crystal; symmetry; method; electron mean free path λ at 300 K (r2SCAN) [nm]
Y₂ON; R3̄m; phonons alone in r2SCAN, at 300 K; 8.9
LaPd2SiP; I4mm; phonons alone in r2SCAN, at 300 K; 7.0
Zr2Si2AsTe; P4/nmm; phonons alone in r2SCAN, at 300 K; 10.7
Lu₃NiZn₃Ge₂; P6̄2m; phonons alone in r2SCAN, at 300 K; 6.5